compound & symmetry & theory & conventional cell volume (hexagonal axes) [Å³] & number of formula units Z & volume per atom [Å³] \\
\hline
CaZnCdWO6 & R3 & hybrid DFT (HSE06) & 379.7 & 3 & 12.66 \\